Calculated properties

Crystal & Symmetry & Functional & Result \\
\hline
GaCuNiLa & R3m & DFT-r2SCAN & elastic constant (C11) 159 GPa; elastic constant (C12) 67.5 GPa; elastic constant (C13) 55.6 GPa; elastic constant (C33) 116 GPa; elastic constant (C44) 22.2 GPa; elastic constant (C14) -5.1 GPa \\
KYSe$_2$O$_6$ & Pnma & DFT-r2SCAN & mean electron mass 5.00 m_e \\